Compound, Space group, Functional, Theoretical lowest direct bandgap [eV], Theoretical fundamental gap including spin–orbit effects [eV], Theoretical direct band gap with SOC [eV]
rhombohedral InSnCl₃, "R3̄, #148", HSE06, 3.39, 3.33, 3.36
HgCd2SeS2, Cmc21, HSE06, 1.39, 1.34, 1.34